Simulation summary

With GFN1-xTB (tight binding), we obtain for Si7Ge [Cm, No. 8] a unit cell volume (16 atoms) of 356.8 Å³.
With vdW-DF3-opt2, we obtain for Sc3AlSi2 (scandium aluminum silicide) [Immm, No. 71] a unit cell volume of 223.2 Å³ and a number of formula units Z of 2.
With DFT (LDA), we obtain for GaAlP2 [P-4m2] a unit cell volume of 79.47 Å³ and a number of atoms in the cell of 4.
With HSEsol, we obtain for Mn2IrCo2PtAl2 [P-4m2, No. 115] a unit cell volume of 104.3 Å³ and a number of formula units Z of 1.
Calculations on (C2H4O2)2(Cl2) [P-1, No. 2] with r2SCAN+D4 yield a unit cell volume of 204.5 Å³ and a number of formula units Z of 1.
Calculations on C4H10Br2CuN10 [P-1, No. 2] with r2SCAN+D3(BJ) yield a unit cell volume (27 atoms) of 287.3 Å³.
With revPBE, we obtain for HfGeO4 [P-4m2] a unit cell volume of 66.73 Å³, a number of formula units Z of 1 and a volume per atom of 11.12 Å³.
Calculations on Bi2O2Se (bismuth oxyselenide) [I4/mmm, No. 139] with DFT (PBE) yield a unit cell volume of 190.6 Å³, a number of atoms in the cell of 10 and a volume per atom of 19.06 Å³.
Calculations on GeSe2 (germanium diselenide) [Pa-3, No. 205] with vdW-DF3-opt1 yield a unit cell volume of 295.7 Å³ and a number of atoms in the cell of 12.
With DFT (PBEsol), we obtain for SrEuGe4 (strontium europium germanide) [I-4m2, No. 119] a unit cell volume of 284.3 Å³ and a number of atoms in the cell of 12.
Calculations on Tl2PuCl6 [P-3m1] with DFT (r2SCAN) yield a unit cell volume (Z = 1) of 268.7 Å³ and a volume per atom of 29.85 Å³.
Calculations on the In-Cu-Au-Sn compound InCuAu2Sn2 [Immm, No. 71] with DFT (PBEsol) yield a unit cell volume of 237.9 Å³ and a number of formula units Z of 2.